Simulation summary

Within r²SCAN+rVV10, Tl2TeI2Br4 in I4/m, No. 87 is found to have an I quadrupolar coupling constant C_Q (absolute value) of 820 MHz, a highest pure quadrupole resonance frequency of iodine of 246 MHz, a zz component of the Br electric-field-gradient tensor in its principal axis system of 36.1 ×10²¹ V/m², an electric field gradient asymmetry η at the bromine nucleus of 0.17, a Br quadrupolar coupling constant C_Q (absolute value) of 269 MHz and a highest pure quadrupole resonance frequency of bromine of 135 MHz.

Within r²SCAN+rVV10, SrInBi in Pnma, No. 62 is found to have an In quadrupolar coupling constant C_Q (absolute value) of 202 MHz, a highest pure quadrupole resonance frequency of indium of 32.1 MHz, a zz component of the Bi electric-field-gradient tensor in its principal axis system of 58.2 ×10²¹ V/m², an electric field gradient asymmetry η at the bismuth nucleus of 0.58, a Bi quadrupolar coupling constant C_Q (absolute value) of 594 MHz and a highest pure quadrupole resonance frequency of bismuth of 96.3 MHz.

Within r²SCAN, ZrNbO4 in C2/m, No. 12 is found to have a Nb quadrupolar coupling constant C_Q (absolute value) of 76.7 MHz and a highest pure quadrupole resonance frequency of niobium of 12.1 MHz.

BaNiIrGa in R3m, No. 160 was studied in r²SCAN, where its Ni quadrupolar coupling constant C_Q (absolute value) equals 11.4 MHz, its highest pure quadrupole resonance frequency of nickel equals 5.70 MHz, its zz component of the Ga electric-field-gradient tensor in its principal axis system equals 12.7 ×10²¹ V/m², its electric field gradient asymmetry η at the gallium nucleus equals 0.00, its Ga quadrupolar coupling constant C_Q (absolute value) equals 52.7 MHz and its highest pure quadrupole resonance frequency of gallium equals 26.4 MHz.

NiPt9Zn2 in P4/mmm, No. 123 was studied in r²SCAN, where its Zn quadrupolar coupling constant C_Q (absolute value) equals 0.261 MHz and its highest pure quadrupole resonance frequency of zinc equals 0.078 MHz.

Within r²SCAN+rVV10, C6H4O2NBr in P-1, No. 2 is found to have a Br quadrupolar coupling constant C_Q (absolute value) of 559 MHz and a highest pure quadrupole resonance frequency of bromine of 281 MHz.

Sc6CoAl2 in P-62m, No. 189 was studied in r²SCAN, where its Al quadrupolar coupling constant C_Q (absolute value) equals 12.1 MHz and its highest pure quadrupole resonance frequency of aluminum equals 3.62 MHz.

Within r²SCAN, keutschite (AgCu2AsS4) is found to have a S quadrupolar coupling constant C_Q (absolute value) of 32.0 MHz and a highest pure quadrupole resonance frequency of sulfur of 16.0 MHz.

Within r²SCAN+rVV10, CaI2·2H2O in C2/m, No. 12 is found to have an O quadrupolar coupling constant C_Q (absolute value) of 9.45 MHz, a highest pure quadrupole resonance frequency of oxygen of 2.61 MHz, a zz component of the H electric-field-gradient tensor in its principal axis system of 3.89 ×10²¹ V/m², an electric field gradient asymmetry η at the hydrogen nucleus of 0.14, a H quadrupolar coupling constant C_Q (absolute value) of 0.269 MHz and a highest pure quadrupole resonance frequency of hydrogen of 0.211 MHz.

Within r²SCAN, VRu3 in P63/mmc, No. 194 is found to have a Ru quadrupolar coupling constant C_Q (absolute value) of 13.7 MHz and a highest pure quadrupole resonance frequency of ruthenium of 3.81 MHz.

CrNi5Pd2 in I4/mmm was studied in r²SCAN, where its Pd quadrupolar coupling constant C_Q (absolute value) equals 8.99 MHz and its highest pure quadrupole resonance frequency of palladium equals 2.70 MHz.

Within r²SCAN, K2Pb(BO3)2 in R-3m, No. 166 is found to have an O quadrupolar coupling constant C_Q (absolute value) of 6.31 MHz and a highest pure quadrupole resonance frequency of oxygen of 1.68 MHz.

Within r²SCAN+U, BaVF4 in Cmcm, No. 63 is found to have a V quadrupolar coupling constant C_Q (absolute value) of 3.28 MHz and a highest pure quadrupole resonance frequency of vanadium of 0.702 MHz.

Within r²SCAN, MnSiON in Pca21, No. 29 is found to have a N quadrupolar coupling constant C_Q (absolute value) of 1.24 MHz and a highest pure quadrupole resonance frequency of nitrogen of 1.06 MHz.

Within r²SCAN, BaRuRhGe2 in I-4m2, No. 119 is found to have a Ge quadrupolar coupling constant C_Q (absolute value) of 34.8 MHz and a highest pure quadrupole resonance frequency of germanium of 5.62 MHz.

Hf4CuGaC2 in P-6m2, No. 187 was studied in r²SCAN, where its Ga quadrupolar coupling constant C_Q (absolute value) equals 68.1 MHz, its highest pure quadrupole resonance frequency of gallium equals 34.0 MHz, its zz component of the C electric-field-gradient tensor in its principal axis system equals 0.21 ×10²¹ V/m² and its electric field gradient asymmetry η at the carbon nucleus equals 0.00.